HSE06+D3(BJ) run on AsClSe (space group P21/m, no. 11) finished: unit cell volume (Z = 2) = 141.5 Å³
r²SCAN run on Ba2F2Se3Si (space group Pnma, no. 62) finished: unit cell volume = 781.8 Å³, number of formula units Z = 4, volume per atom = 24.43 Å³
PBEsol+D3 run on CO2 (space group P3121) finished: unit cell volume (Z = 3) = 64.03 Å³
MACE-MPA-0 (machine-learned potential) run on K2AgAuSe2 (space group P-6m2) finished: unit cell volume = 173.1 Å³, number of formula units Z = 1, volume per atom = 28.85 Å³